First-principles data

compound & space group & method & result \\
\hline
Hf2Rh3Zn & P-3m1 & r²SCAN & ω_p 3.73 eV; √⟨v_F²⟩ 3.55 ×10⁵ m/s; product of resistivity and mean free path 13.7 ×10⁻¹⁶ Ω m²; lowest plasma frequency ω_p 3.71 eV; plasma frequency along the direction where it is highest 3.74 eV; product of bulk resistivity and mean free path (ρ_0λ) along the optimal axis 13.7 ×10⁻¹⁶ Ω m² \\
orthorhombic Ag3Au3In2 intermetallic & No. 47 & r²SCAN & ω_p 7.71 eV; √⟨v_F²⟩ 12.4 ×10⁵ m/s; product of resistivity and mean free path 10.5 ×10⁻¹⁶ Ω m²; lowest plasma frequency ω_p 7.53 eV; plasma frequency along the direction where it is highest 7.86 eV; product of bulk resistivity and mean free path (ρ_0λ) along the optimal axis 10.1 ×10⁻¹⁶ Ω m² \\
monoclinic indium aluminum sulfide (In4AlS6) & No. 9 & r2SCAN+rVV10 & ω_p 1.68 eV; √⟨v_F²⟩ 4.29 ×10⁵ m/s; product of resistivity and mean free path 74.9 ×10⁻¹⁶ Ω m²; lowest plasma frequency ω_p 0.31 eV; plasma frequency along the direction where it is highest 2.45 eV; product of bulk resistivity and mean free path (ρ_0λ) along the optimal axis 35.0 ×10⁻¹⁶ Ω m² \\
CaNb3O8 & Cm & r²SCAN & ω_p 0.44 eV; √⟨v_F²⟩ 1.22 ×10⁵ m/s; product of resistivity and mean free path 348 ×10⁻¹⁶ Ω m²; lowest plasma frequency ω_p 0.10 eV; plasma frequency along the direction where it is highest 0.73 eV; product of bulk resistivity and mean free path (ρ_0λ) along the optimal axis 135 ×10⁻¹⁶ Ω m² \\
La2Sn3 & P-1 & r²SCAN & ω_p 2.00 eV; √⟨v_F²⟩ 3.34 ×10⁵ m/s; product of resistivity and mean free path 44.0 ×10⁻¹⁶ Ω m²; lowest plasma frequency ω_p 1.64 eV; plasma frequency along the direction where it is highest 2.27 eV; product of bulk resistivity and mean free path (ρ_0λ) along the optimal axis 35.5 ×10⁻¹⁶ Ω m² \\
Nb12IrAl3 & Pmmm & r²SCAN & ω_p 2.94 eV; √⟨v_F²⟩ 2.46 ×10⁵ m/s; product of resistivity and mean free path 15.0 ×10⁻¹⁶ Ω m²; lowest plasma frequency ω_p 2.71 eV; plasma frequency along the direction where it is highest 3.14 eV; product of bulk resistivity and mean free path (ρ_0λ) along the optimal axis 13.2 ×10⁻¹⁶ Ω m² \\
trigonal ordered Hf1.5Ti0.5InC & No. 156 & r²SCAN & ω_p 3.96 eV; √⟨v_F²⟩ 6.41 ×10⁵ m/s; product of resistivity and mean free path 20.6 ×10⁻¹⁶ Ω m²; lowest plasma frequency ω_p 1.82 eV; plasma frequency along the direction where it is highest 4.67 eV; product of bulk resistivity and mean free path (ρ_0λ) along the optimal axis 15.1 ×10⁻¹⁶ Ω m² \\
YScIrPd & F-43m & r²SCAN & ω_p 5.62 eV; √⟨v_F²⟩ 6.95 ×10⁵ m/s; product of resistivity and mean free path 11.0 ×10⁻¹⁶ Ω m² \\
orthorhombic cerium nickel silicide (Ce3Ni4Si4) & No. 71 & r²SCAN & ω_p 2.38 eV; √⟨v_F²⟩ 2.00 ×10⁵ m/s; product of resistivity and mean free path 19.6 ×10⁻¹⁶ Ω m²; lowest plasma frequency ω_p 1.42 eV; plasma frequency along the direction where it is highest 2.90 eV; product of bulk resistivity and mean free path (ρ_0λ) along the optimal axis 13.4 ×10⁻¹⁶ Ω m² \\
orthorhombic Sr2Ca3Mg3 intermetallic & No. 71 & r²SCAN & ω_p 3.22 eV; √⟨v_F²⟩ 4.44 ×10⁵ m/s; product of resistivity and mean free path 24.2 ×10⁻¹⁶ Ω m²; lowest plasma frequency ω_p 2.20 eV; plasma frequency along the direction where it is highest 4.20 eV; product of bulk resistivity and mean free path (ρ_0λ) along the optimal axis 15.8 ×10⁻¹⁶ Ω m² \\
orthorhombic iridium palladium germanide (IrPd3Ge2) & No. 72 & r²SCAN & ω_p 3.96 eV; √⟨v_F²⟩ 5.19 ×10⁵ m/s; product of resistivity and mean free path 16.9 ×10⁻¹⁶ Ω m²; lowest plasma frequency ω_p 3.84 eV; plasma frequency along the direction where it is highest 4.09 eV; product of bulk resistivity and mean free path (ρ_0λ) along the optimal axis 16.0 ×10⁻¹⁶ Ω m² \\
tetragonal BaPtIn3 intermetallic & No. 129 & r²SCAN & ω_p 4.09 eV; √⟨v_F²⟩ 5.84 ×10⁵ m/s; product of resistivity and mean free path 19.1 ×10⁻¹⁶ Ω m²; lowest plasma frequency ω_p 2.83 eV; plasma frequency along the direction where it is highest 4.58 eV; product of bulk resistivity and mean free path (ρ_0λ) along the optimal axis 15.1 ×10⁻¹⁶ Ω m² \\